| formula | space group | lab value | functional | modulus of rigidity [GPa] | modulus of elasticity in tension [GPa] | Poisson coefficient | mass density [g/cm3] | bulk modulus [GPa] | universal anisotropy index A^U |
|---|---|---|---|---|---|---|---|---|---|
| Cu₂HgSiS₄ | I4̄2m, No. 121 | Cu2HgSiS4 (wurtz-stannite, Pmn21): density 5.218 g/cm³ (300 K, X-ray) | DFT-r2SCAN | 30.4 | 81.1 | 0.33 | 5.23 | 80.6 | 0.81 |